First-principles data

With SevenNet-l3i5 (machine-learned potential), we obtain for CuNiSn4 [R-3m] (remark: without LO-TO splitting) a highest optical phonon frequency at Γ of 116 cm-1.
With the study of a defect (r²SCAN+rVV10, against HSE06's band edges), we obtain for a vacancy on the Te sublattice in KSrCaYTe4 [P2/m] a defect formation enthalpy at mid-gap EF under the growth conditions most favourable to the defect of 0.44 eV.
Calculations on CrTiGeO6 [P4_2nm] with r²SCAN+U yield an average Cr Bader charge of 2.12 e, an average Ti Bader charge of 2.43 e, an average Ge Bader charge of 2.57 e and an average O Bader charge of -1.19 e.
Calculations on ordered Mg0.5Hg0.5S [R-3m] with G0W0 with the Bethe-Salpeter equation (from r²SCAN) (remark: estimated for the indirect exciton, with the direct one at 3.28 eV) yield a theoretical optical bandgap at the G0W0/BSE level of 2.76 eV.
With HSE06, we obtain for LiSr2Be(B2O5)(BO3) [P21/c] a theoretical smallest direct band-gap energy Eg,dir of 6.64 eV and a theoretical SOC-corrected band gap of 6.58 eV.
Calculations on Au2O(SeO3)2 [Pba2] with r²SCAN+rVV10 yield a me* along b of 0.68 m_e, an electron m* (∥ a) of 1.2 m_e and an electron effective mass along the c axis of 2.2 m_e.
Calculations on BiB2O4F [P32] with r2SCAN yield an E_f of -2.37 eV/atom.
Calculations on Fe5Ir7 [Cmmm] with r2SCAN yield a magnetization M of 0.18 Bohr magnetons per atom.
Calculations on Cs2RbP2 [C2/c] with r²SCAN+rVV10 yield a main component Vzz of the EFG tensor at Cs of -7.35 ×10²¹ V/m², a Cs quadrupolar asymmetry parameter ηQ of 0.89, a Cs quadrupolar coupling magnitude of 0.610 MHz, a maximum cesium nuclear quadrupole resonance (NQR) frequency of 0.119 MHz, a main component Vzz of the EFG tensor at Rb of -5.18 ×10²¹ V/m² and a Rb quadrupolar asymmetry parameter ηQ of 0.60.
Calculations on Tl2Ca4O6(CO3) [Imm2] with r2SCAN yield a 2p-projected electron count per O site in the occupied bands of 5.1 and an occupied O 2p band centre relative to the VBM of -2.40 eV.
With r²SCAN shifted to the HSE06 gap, we obtain for Ra2NpPuO6 [Fm-3m] a coefficient of direct absorption for 589 nm light of 0.00 per μm and a photovoltaic efficiency limit of a 0.5 μm film from direct optical transitions of 5.2 %.
Calculations on NaLi3SiO4 [I4_1/a] with HSE06 yield a theoretical band gap Eg of 6.47 eV.
Calculations on RePO3Cl6 [P21/c] with r²SCAN+rVV10 yield a theoretical band gap Eg of 2.10 eV.
Calculations on a vacancy on the Ga sublattice in ordered Ga0.5Al0.5Sb [R3m] (under the most favorable growth conditions for the defect) with r²SCAN+rVV10 with HSE06 band edges yield a charge-state 0 formation energy (EF at the VB maximum) of 2.55 eV, a charge-state -1 formation energy (EF at the VB maximum) of 2.58 eV, a charge-state -2 formation energy (EF at the VB maximum) of 3.06 eV and a charge-state -3 formation energy (EF at the VB maximum) of 3.78 eV.
With r²SCAN+rVV10, from the elastic constants, we obtain for MgAl38SiSb40 [P-42m] a polycrystalline P-wave velocity VP of 4.66 km s⁻¹, a vt (polycrystal) of 2.53 km s⁻¹ and a Debye temperature θD calculated from elastic constants of 271 K.
Calculations on MnPtCl6 [C2] with r²SCAN+U+rVV10 yield a Pugh ratio (K/G) of 1.93, a speed of sound (longitudinal) of 2.84 km s⁻¹, a shear wave velocity of 1.57 km s⁻¹, an average sound velocity of 1.75 km s⁻¹, a Debye temp. of 181 K and a minimum lattice thermal conductivity of 0.40 W m⁻¹ K⁻¹.
Calculations on KYGeCl6 [P-31c] with r²SCAN+rVV10 yield a hydrostatic pressure coefficient of the energy gap of -64.9 meV/GPa, a theoretical dE_g/d ln V of 1.06 eV, a theoretical derivative of the smallest direct gap with respect to ln V of 1.00 eV and a bulk modulus B of 16.3 GPa.
Calculations on BiSeI [C2/m] with rVV10 yield a lowest optical-branch frequency at the BZ center (negative for an imaginary mode) of 34.40 cm-1.
With r²SCAN, contact part, we obtain for MnFe5Si4 [R-3m] (element: Fe) a Fe contact hyperfine field Bc of 7.2 T.
Calculations on the O self-interstitial in Y3ScO6 [Cmc2_1] (under the most favorable growth conditions for the defect) with r²SCAN with HSE06 band edges yield a charge-state +1 formation energy (EF at the VB maximum) of 1.25 eV, a charge-state 0 formation energy (EF at the VB maximum) of 2.24 eV, a charge-state -1 formation energy (EF at the VB maximum) of 4.12 eV and a charge-state -2 formation energy (EF at the VB maximum) of 6.04 eV.
With r2SCAN, we obtain for MgNi7Sb2 [I4/mmm] a theoretical SOC-corrected band gap of 0.00 eV.
With LDA, we obtain for WAl [Fd-3m] a lowest optical-branch frequency at the BZ center (negative for an imaginary mode) of 152.1 cm-1.
With r2SCAN, we obtain for Ni2Nb9S6 [P-62m] a V/N of 18.1 Å^3/atom.
With HSE06, we obtain for the (100) facet of Ta2Ge [Pnma] (10.2 Å thick layer) an E_vac − EF of 3.61 eV.
With r²SCAN+rVV10, we obtain for Dy3Ni6Ga2 [Im-3m] a bulk modulus of 116 GPa.
Calculations on a dilute Sr solute in tetragonal Mo5Si3 [I4/mcm] with r2SCAN (remark: it replaces Mo; with a chemical potential of -0.31 eV for the replaced atom) yield a heat of solution ΔH_sol from the pure element of 3.77 eV.
Calculations on Sb2O2(Se2O5)(SeO3)2 [Pc] with HSE06 yield a theoretical smallest direct band-gap energy Eg,dir of 3.70 eV, a theoretical SOC-corrected band gap of 3.70 eV and a theoretical smallest direct gap including spin–orbit coupling (SOC) of 3.70 eV.
With r²SCAN+rVV10, we obtain for FrPb2Cl5 [I4/mcm] a density-of-states mass of conduction electrons of 1.7 m_e, a NC (300 K) of 5.4e+19 per cm³, an energy difference between the first and second conduction bands of 0.00 eV, a mh* of 3.1 m_e, a m*_DOS,h of 11 m_e and an effective valence band density of states (300 K) of 8.6e+20 per cm³.
With HSE06, we obtain for orthorhombic MgSiN2 [Pna2_1] (temperature: 300) a κL along c at 300 K (HSE06, phonon BTE) of 60.85 W m⁻¹ K⁻¹. In the lab, MgSiN2 (Pna21) shows a thermal conductivity of 21.9 W/(m K) (ceramic).
With HSE06, we obtain for an In atom occupying a Cd lattice site in ordered CdTe0.75Se0.25 [R3m] (at (0, 0, 0.74), Wyckoff 3a) a (1+/0) level relative to the valence band maximum of 1.18 eV and a (1+/0) level's depth below the conduction band minimum of 0.01 eV.
Calculations on CaAu2InAl [P4/nmm] with r2SCAN yield a position of the reflectivity dip of 720 nm and a reflectivity at the dip of 68 %.
Calculations on a randomly substituted solid solution of Sc2Ge0.5Si1.5O7 [C2/m] with r2SCAN yield a V/N of 11.7 Å^3/atom.